Calculations on GdAgGe (P-62m) with HSE06+D3 yield a cell volume V of 180.2 Å³, a number of formula units Z of 3 and a volume per atom of 20.02 Å³.
Calculations on BiSbSe3 (Cc) with PET-OMAD-S (machine-learned potential) (remark: doubtful: it relaxed to a cell whose proportions differ from the given one's by over 8%) yield a volume of the conventional unit cell of 535.8 Å³ and a number of formula units Z of 4.
Calculations on AuCu3Sn4 (C2/m) with PBE yield a unit cell volume (Z = 2) of 335.0 Å³.
With r²SCAN, we obtain for Sr2Au3Al4Si (P-4m2) a unit cell volume of 209.2 Å³ and a number of atoms in the cell of 10.